Simulation summary

With r²SCAN, we obtain for MnZn3S4 [P3m1, trigonal] a Θ_CW of -691 K.